Calculated properties

DFT-HSE06 predicts that the (010) surface plane of Pb2SnSSe2 (Imm2) (t_film = 12.0 Å) has a theoretical electronic band gap of 1.54 eV.